HISS run on CaGeHIn in P3m1 finished: cell volume V (4 atoms) = 81.64 Å³
PBEsol run on CGe5Si2 in P3m1 finished: cell volume V (8 atoms) = 152.8 Å³, volume per atom = 19.10 Å³
SevenNet-0 (machine-learned potential) run on As2K3MgRb in R3m finished: cell volume V (hexagonal axes) = 856.4 Å³, number of formula units Z = 3
r2SCAN run on DyInMg in P-62m finished: cell volume V = 226.4 Å³, number of formula units Z = 3
SevenNet-l3i5 (machine-learned potential) run on HfO8Ti3 in Imm2 finished: cell volume V = 537.5 Å³, number of formula units Z = 4, volume per atom = 11.20 Å³
r2SCAN run on germanium disulfide in P3_121 finished: cell volume V = 210.2 Å³, number of atoms in the cell = 9, volume per atom = 23.36 Å³
PBEsol run on Ca3F3N in Pm-3m finished: cell volume V = 108.0 Å³, number of formula units Z = 1
r2SCAN+U run on RuV2O6 in Pnnm finished: cell volume V (18 atoms) = 182.0 Å³, volume per atom = 10.11 Å³